Calculated properties

Formula & Symmetry & System & Functional & Remark & Result \\
\hline
wurtzite GaN & P63mc & Sc on Ga's site next to interstitial Ga & DFT (r2SCAN) & Sc_Ga–Ga_i(+3) has rearranged away from the named sites & binding energy (positive if they attract) (Sc_Ga(0) + Ga_i(+3) → Sc_Ga–Ga_i(+3)) 1.39 eV \\
monoclinic hafnium dioxide & - & Sr–N defect pair (Sr$_{Hf}$–N$_{O}$) & DFT (r2SCAN) & the host may rearrange around N_O–Sr_Hf(+4); N_O–Sr_Hf(+4) may not be converged; the host may rearrange around Sr_Hf(0) & binding energy (positive if they attract) (N_O(+4) + Sr_Hf(0) → N_O–Sr_Hf(+4)) 2.04 eV \\
quartz (silicon dioxide) & P3$_{2}$21, #154 & Cu–C defect pair (Cu$_{i}$–C$_{O}$) & hybrid DFT (HSE06) & C_O–Cu_i(+3) may not be converged; the host may rearrange around C_O–Cu_i(+3) & binding energy (positive if they attract) (Fermi level at the valence band's top) -2.90 eV \\
indium gallium zinc oxide & P2/m, #10 & Sn–Al defect pair (Sn$_{Ga}$–Al$_{Zn}$), an ordered alloy & hybrid DFT (HSE06) & - & binding energy (positive if they attract) (Al_Zn(+1) + Sn_Ga(+1) → Al_Zn–Sn_Ga(+2)) -0.34 eV \\
4H-carborundum & - & silicon divacancy (V$_{Si}$–V$_{Si}$) & DFT (r2SCAN) & v_Si–v_Si(-1) can rearrange into a lower defect; the host may rearrange around v_Si–v_Si(-1); v_Si can rearrange into a lower defect & binding energy (positive if they attract) (v_Si(-1) + v_Si(0) → v_Si–v_Si(-1)) -0.24 eV \\
zinc(II) oxide & - & Sn–S defect pair (Sn$_{Zn}$–S$_{O}$) & PBE0 & - & binding energy (positive if they attract) (S_O(0) + Sn_Zn(+2) → S_O–Sn_Zn(+2)) 0.05 eV \\
alpha-Al2O3 & R-3c & Ca on Al's site next to Mg on Al's site & DFT (r2SCAN) & the host may rearrange around Ca_Al–Mg_Al(+1) & binding energy (positive if they attract) (Ca_Al(+1) + Mg_Al(0) → Ca_Al–Mg_Al(+1)) 0.42 eV \\